Computed values

Ni<sub>2</sub>CrSe<sub>4</sub> (space group P-42m) was studied in rev-vdW-DF2, where its cell volume V (7 atoms) equals 148.0 Å³.
CSbO<sub>3</sub> (space group R-3m) was studied in HSE06+D3, where its cell volume V (hexagonal axes, Z = 6) equals 395.3 Å³ and its volume per atom equals 13.18 Å³.
Within vdW-DF-cx, 2H-SnS<sub>2</sub> (space group P-3m1) is found to have a cell volume V of 68.22 Å³ and a number of atoms in the cell of 3.
Hf<sub>2</sub>TaIn (space group P4/mmm) was studied in HSE06, where its cell volume V (4 atoms) equals 84.07 Å³.